Simulation summary

## CuC₁₀N₂H₈Cl₄ [P1̄]
r²SCAN+rVV10 results
energy above the ground-state hull: 285 meV/atom
crystal binding energy relative to isolated atoms: 4.74 eV/atom
calculated density: 1.95 g/cm³